DFT results

1. cubic GdPd3 (Pm-3m): RPBE cell volume V 73.72 Å³, number of formula units Z 1, volume per atom 18.43 Å³